{"formula": "NaBBr4", "sg": "Cmcm", "xc": "r2SCAN+rVV10", "magnetic moment per formula unit [μB]": 0.00}